According to r²SCAN, La2CuSi (Amm2) has an elastic stiffness C11 of 102 GPa, an elastic stiffness C12 of 28.8 GPa, an elastic stiffness C13 of 30.7 GPa, an elastic stiffness C22 of 89.6 GPa, an elastic stiffness C23 of 46.4 GPa and an elastic stiffness C33 of 67.0 GPa. According to r²SCAN, Na4BeAlSi4O12Cl (I-4) has an elastic stiffness C11 of 97.8 GPa, an elastic stiffness C12 of 39.2 GPa, an elastic stiffness C13 of 44.6 GPa, an elastic stiffness C33 of 105 GPa, an elastic stiffness C44 of 44.1 GPa and an elastic stiffness C66 of 37.9 GPa. At the r²SCAN level, CaCuF6 (C2/m) (remark: elastically unstable) shows an elastic stiffness C11 of 42.5 GPa, an elastic stiffness C12 of 56.5 GPa, an elastic stiffness C13 of 39.3 GPa, an elastic stiffness C22 of 105 GPa, an elastic stiffness C23 of 62.9 GPa and an elastic stiffness C33 of 141 GPa. At the r²SCAN level, CrSn2 (Fddd) shows an elastic stiffness C44 of 36.3 GPa, an elastic stiffness C55 of 36.5 GPa and an elastic stiffness C66 of 37.9 GPa. At the r2SCAN+U level, Mn2(SO4)3 (R-3) shows an elastic stiffness C15 of 2.4 GPa. At the r²SCAN level, SrMg3Zn (P21/m) (remark: elastically unstable) shows an elastic stiffness C46 of -6.1 GPa. At the r²SCAN level, Tm2Pt (Pnma) shows an elastic stiffness C44 of 28.4 GPa, an elastic stiffness C55 of 16.6 GPa and an elastic stiffness C66 of 37.1 GPa. According to r²SCAN, YMnC2 (Amm2) has an elastic stiffness C11 of 193 GPa, an elastic stiffness C12 of 46.9 GPa, an elastic stiffness C13 of 67.1 GPa, an elastic stiffness C22 of 369 GPa, an elastic stiffness C23 of 118 GPa and an elastic stiffness C33 of 320 GPa. According to r²SCAN, Mg2Pd3Ag3 (Pmmm) has an elastic stiffness C44 of 71.4 GPa, an elastic stiffness C55 of 74.1 GPa and an elastic stiffness C66 of 59.9 GPa. According to r²SCAN, LuNiAl2 (Cmcm) has an elastic stiffness C11 of 193 GPa, an elastic stiffness C12 of 69.3 GPa, an elastic stiffness C13 of 91.6 GPa, an elastic stiffness C22 of 165 GPa, an elastic stiffness C23 of 54.5 GPa and an elastic stiffness C33 of 177 GPa. At the r²SCAN level, Re3B (Cmcm) (remark: elastically unstable) shows an elastic stiffness C44 of -19.0 GPa, an elastic stiffness C55 of 261 GPa and an elastic stiffness C66 of 242 GPa. At the r2SCAN+rVV10 level, C11H8CdClN3S (P-1) shows an elastic stiffness C45 of 3.9 GPa, an elastic stiffness C46 of 0.5 GPa and an elastic stiffness C56 of -0.2 GPa. At the r2SCAN+rVV10 level, Y6P2Te3Se (C2/m) shows an elastic stiffness C11 of 172 GPa, an elastic stiffness C12 of 23.9 GPa, an elastic stiffness C13 of 33.9 GPa, an elastic stiffness C22 of 140 GPa, an elastic stiffness C23 of 66.7 GPa and an elastic stiffness C33 of 129 GPa. According to r²SCAN, ScAl (Pbam) has an elastic stiffness C11 of 142 GPa, an elastic stiffness C12 of 20.8 GPa, an elastic stiffness C13 of 70.4 GPa, an elastic stiffness C22 of 159 GPa, an elastic stiffness C23 of 59.0 GPa and an elastic stiffness C33 of 123 GPa. According to r2SCAN+rVV10, Ba2MgBiAs (Cmc21) has an elastic stiffness C44 of 13.2 GPa, an elastic stiffness C55 of 29.1 GPa and an elastic stiffness C66 of 27.1 GPa. According to r²SCAN, Cr2MnB2 (P4/mbm) has an elastic stiffness C11 of 490 GPa, an elastic stiffness C12 of 75.5 GPa, an elastic stiffness C13 of 134 GPa, an elastic stiffness C33 of 473 GPa, an elastic stiffness C44 of 238 GPa and an elastic stiffness C66 of 210 GPa. According to r2SCAN+U+rVV10, K3NaFeCl6 (C2/m) (remark: elastically unstable) has an elastic stiffness C46 of -0.7 GPa. According to r2SCAN+rVV10, C8H8Cu3Na2O16 (P-1) has an elastic stiffness C24 of -1.9 GPa, an elastic stiffness C25 of 4.5 GPa, an elastic stiffness C26 of -4.5 GPa, an elastic stiffness C34 of 3.0 GPa, an elastic stiffness C35 of 1.2 GPa and an elastic stiffness C36 of -0.2 GPa. At the r²SCAN level, Dy3Sc2S7 (C2/m) shows an elastic stiffness C11 of 139 GPa, an elastic stiffness C12 of 56.5 GPa, an elastic stiffness C13 of 62.5 GPa, an elastic stiffness C22 of 175 GPa, an elastic stiffness C23 of 50.8 GPa and an elastic stiffness C33 of 141 GPa. At the r2SCAN+rVV10 level, CsEuBr3 (Pnma) shows an elastic stiffness C11 of 30.4 GPa, an elastic stiffness C12 of 13.5 GPa, an elastic stiffness C13 of 17.9 GPa, an elastic stiffness C22 of 38.4 GPa, an elastic stiffness C23 of 15.5 GPa and an elastic stiffness C33 of 21.0 GPa. According to r2SCAN+U, SrNiSi2O6 (C2/c) has an elastic stiffness C11 of 208 GPa, an elastic stiffness C12 of 93.3 GPa, an elastic stiffness C13 of 75.1 GPa, an elastic stiffness C22 of 195 GPa, an elastic stiffness C23 of 75.5 GPa and an elastic stiffness C33 of 275 GPa. At the r²SCAN level, Mg4CuIn3 (P4/mmm) shows an elastic stiffness C11 of 75.9 GPa, an elastic stiffness C12 of 36.8 GPa, an elastic stiffness C13 of 46.2 GPa, an elastic stiffness C33 of 59.4 GPa, an elastic stiffness C44 of 18.2 GPa and an elastic stiffness C66 of 32.1 GPa. According to r²SCAN, Ti3Ir2Ga (P4/mmm) has an elastic stiffness C11 of 334 GPa, an elastic stiffness C12 of 74.3 GPa, an elastic stiffness C13 of 116 GPa, an elastic stiffness C33 of 253 GPa, an elastic stiffness C44 of 88.3 GPa and an elastic stiffness C66 of 63.4 GPa. According to r2SCAN+U, TlFeMo2O8 (Pnma) has an elastic stiffness C44 of 9.0 GPa, an elastic stiffness C55 of 29.0 GPa and an elastic stiffness C66 of 31.7 GPa. According to r2SCAN+rVV10, C6H13O3P (P21/m) has an elastic stiffness C46 of -0.2 GPa. At the r²SCAN level, CoGa4 (R-3m) shows an elastic stiffness C11 of 148 GPa, an elastic stiffness C12 of 58.0 GPa, an elastic stiffness C13 of 27.1 GPa, an elastic stiffness C33 of 181 GPa, an elastic stiffness C44 of 40.3 GPa and an elastic stiffness C14 of 17.2 GPa. According to r2SCAN+U, Sr2NiHfO6 (Fm-3m) has an elastic stiffness C11 of 364 GPa, an elastic stiffness C12 of 88.5 GPa and an elastic stiffness C44 of 100 GPa. At the r2SCAN+U level, Cr2Ti5O13 (P-1) shows an elastic stiffness C45 of 16.8 GPa, an elastic stiffness C46 of -14.6 GPa and an elastic stiffness C56 of 18.2 GPa. According to r²SCAN, Sc3Ti (Imm2) has an elastic stiffness C11 of 109 GPa, an elastic stiffness C12 of 31.4 GPa, an elastic stiffness C13 of 45.7 GPa, an elastic stiffness C22 of 122 GPa, an elastic stiffness C23 of 29.5 GPa and an elastic stiffness C33 of 120 GPa. At the r²SCAN level, LaP5 (P21/m) shows an elastic stiffness C44 of 26.1 GPa, an elastic stiffness C55 of 25.8 GPa, an elastic stiffness C66 of 34.0 GPa, an elastic stiffness C15 of -31.9 GPa, an elastic stiffness C25 of -9.7 GPa and an elastic stiffness C35 of -16.6 GPa. At the r2SCAN+rVV10 level, ordered NiTe1.5Se0.5 (C2/m) shows an elastic stiffness C11 of 71.9 GPa, an elastic stiffness C12 of 28.3 GPa, an elastic stiffness C13 of 50.1 GPa, an elastic stiffness C22 of 143 GPa, an elastic stiffness C23 of 53.6 GPa and an elastic stiffness C33 of 91.4 GPa. According to r2SCAN+rVV10, BaAg2HfS4 (I222) has an elastic stiffness C11 of 84.3 GPa, an elastic stiffness C12 of 38.2 GPa, an elastic stiffness C13 of 31.4 GPa, an elastic stiffness C22 of 56.9 GPa, an elastic stiffness C23 of 26.0 GPa and an elastic stiffness C33 of 62.5 GPa.